Simulation summary

When CsZnAs in Cmce is calculated with r2SCAN+rVV10, the cell volume V is 764.4 Å³ and the number of formula units Z is 8.
We ran r2SCAN+rVV10 on SnC2O4 in C2/c and found that its volume of the unit cell is 373.2 Å³ and its number of atoms in the cell is 28.
When NbAl2LiO6 in R3 is calculated with r2SCAN, the unit-cell volume (hexagonal axes, 30 atoms) is 283.6 Å³.
When Ca6P3N in R-3 is calculated with r2SCAN+rVV10, the unit-cell volume (hexagonal axes) is 1550 Å³ and the number of formula units Z is 6.
We ran PBE on MoWC in I-4m2 and found that its unit cell volume is 149.4 Å³ and its number of atoms in the cell is 12.
We ran PBE on Sn4PbS3Te2 in R3m and found that its cell volume V (hexagonal axes) is 856.1 Å³ and its number of atoms in the cell is 30.
We ran HSE03 on Mo5Nb in Cmmm and found that its volume of the unit cell (12 atoms) is 189.3 Å³.
We ran r2SCAN on Zn6CoIr in Pmm2 and found that its unit cell volume (Z = 1) is 104.7 Å³.
We ran r2SCAN on Ni15Pt in P-6m2 and found that its volume of the unit cell (Z = 1) is 175.1 Å³.
When Ag3Ge in P63/mmc is calculated with r2SCAN, the unit cell volume is 138.9 Å³, the number of atoms in the cell is 8 and the volume per atom is 17.37 Å³.
We ran r2SCAN+D3(BJ) on ordered Al0.75Ga0.25SF in P3m1 and found that its volume of the conventional unit cell (12 atoms) is 227.7 Å³ and its volume per atom is 18.98 Å³.
When Cu8P in I4/mmm is calculated with PET-MAD-S 1.6 (machine-learned potential), the unit cell volume (18 atoms) is 208.8 Å³.
We ran r2SCAN on AlMo2C MAX phase in P63/mmc and found that its unit cell volume (8 atoms) is 105.7 Å³.
When Li4RbBr5 in I-4 is calculated with r2SCAN+rVV10, the cell volume is 563.6 Å³ and the number of formula units Z is 2.
We ran LDA on Zr2LaNaO6 in Cm and found that its unit cell volume (20 atoms) is 270.7 Å³.
We ran vdW-DF on Ni2PtFe in R-3m and found that its volume of the conventional unit cell (hexagonal axes, Z = 3) is 159.0 Å³.
When GeAs2S5 in P21/c is calculated with r2SCAN+rVV10, the volume of the unit cell (Z = 8) is 1567 Å³ and the volume per atom is 24.49 Å³.
We ran PET-OMat-S (machine-learned potential) on tungsten in Im-3m and found that its conventional cell volume (2 atoms) is 32.34 Å³.
When TiYCl6 in Fm-3m is calculated with LDA, the cell volume (Z = 4) is 950.7 Å³.
We ran r2SCAN on NaLaBe4N4 in P4/nbm and found that its volume of the conventional unit cell is 221.8 Å³, its number of formula units Z is 2 and its volume per atom is 11.09 Å³.
We ran HSE06 on KAl23O34 in Amm2 and found that its unit cell volume (Z = 2) is 1231 Å³.
We ran WC on Sr2AsBr in R-3m and found that its volume of the conventional unit cell (hexagonal axes) is 385.2 Å³ and its number of atoms in the cell is 12.
We ran r2SCAN on Hg2Cd3Se5 in R3m and found that its unit cell volume (hexagonal axes) is 873.8 Å³ and its number of formula units Z is 3.
When Mo4Ta2Nb3 in P-3m1 is calculated with PBEsol, the volume of the unit cell is 147.7 Å³ and the number of atoms in the cell is 9.